Calculated properties

| crystal | space group | method | result |
|---|---|---|---|
| AlB3P2Sb2 | Pm | PET-OMat-S (machine-learned potential) | conventional cell volume 136.2 Å³; number of atoms in the cell 8 |
| hexagonal MoSe₂Te₂W | P-6m2 | rVV10 | volume of the conventional unit cell 143.1 Å³; number of atoms in the cell 6 |